Computed values

Compound, Space group, Case, Method, Result
La6As2P3S, P-1, "C substituting for P (site 2 of 2), 1 in 9", hybrid DFT (HSE06), DOS within ~0.4 eV of E_F 0.149 states/eV per atom
Al₅Cu₃Ir₂, C2/m, "neutral Irᵢ defect, calculated in a cell of 30 atoms", HISS, DOS within ~0.4 eV of E_F 0.252 states/eV per atom
Sb₃Te₈V, R3̄m, -, rev-vdW-DF2, DOS within ~0.4 eV of E_F 0.664 states/eV per atom; spin polarisation near the Fermi level 9.66 %; largest single-site spin moment (m_max) 1.399 Bohr magnetons
Ca₂GaIn₅, I4/mmm, "Sn_In defect (next to 4 Ca, 2 Ga and 6 In), on 1 of 20 sublattice sites", DFT-PBEsol, DOS within ~0.4 eV of E_F 0.482 states/eV per atom
AlPt₃, R3̄m, -, AM05, DOS within ~0.4 eV of E_F 0.574 states/eV per atom
HfPt₃Si₄Y₂, P4̄m2, "Au_Pt defect (8-fold site), on 1 of 9 sublattice sites", BLYP, DOS within ~0.4 eV of E_F 0.349 states/eV per atom
MgNiSi, I4/mmm, "neutral V_Si defect, calculated in a cell of 30 atoms", DFT-PBEsol, DOS within ~0.4 eV of E_F 0.503 states/eV per atom
TiTaNb, P3m1, "Sc substituting for Ti, 1 in 9", GAM, DOS within ~0.4 eV of E_F 1.573 states/eV per atom
Al₅CoNiTi₄, Pm, -2% isotropic strain within the (010) plane, DFT-PBEsol, DOS within ~0.4 eV of E_F 0.597 states/eV per atom; mean biaxial stress (tension positive) -5.165 GPa
Ge₂SiSn₃, P3m1, -1.5% isotropic strain within the (0001) plane, DFT-PBEsol, DOS within ~0.4 eV of E_F 0.177 states/eV per atom; elastic strain energy 4.574 meV per atom; mean biaxial stress (tension positive) -1.712 GPa
AsLaZn, Cmcm, -, r²SCAN+SOC, DOS within ~0.4 eV of E_F 0.357 states/eV per atom
Sc8ZrN6, R-3, at 1.5 GPa, HSE12s, DOS within ~0.4 eV of E_F 0.288 states/eV per atom
AlInPSb, P3m1, "neutral Alᵢ defect, calculated in a cell of 36 atoms", DFT-PBEsol, DOS within ~0.4 eV of E_F 0.227 states/eV per atom
Pd4MgAl3, Im-3m, -, DFT (r2SCAN), DOS within ~0.4 eV of E_F 0.332 states/eV per atom; Hill shear modulus 50.05 GPa; modulus of elasticity (Hill average) 135.6 GPa; polycrystalline Poisson's ratio ν (Hill average) 0.354; longitudinal sound speed in the polycrystalline material 5.399 km/s; v_t (polycrystal) 2.565 km/s
Ni6SnSb, P-6m2, 1 + 1 superlattice, DFT (r2SCAN), DOS within ~0.4 eV of E_F 0.742 states/eV per atom
Ga₃Ge₂La₃Pd, P6̄2m, -, DFT-PBEsol, DOS within ~0.4 eV of E_F 0.444 states/eV per atom; Hill shear modulus 37.26 GPa; modulus of elasticity (Hill average) 96.35 GPa; C11 102.1 GPa; C12 61.41 GPa; C13 57.16 GPa